Computed values

formula & space group & theory & volume per atom [Å3/atom] \\
\hline
CuPd2VS4 & P-42m, No. 111 & DFT-r2SCAN & 21.6 \\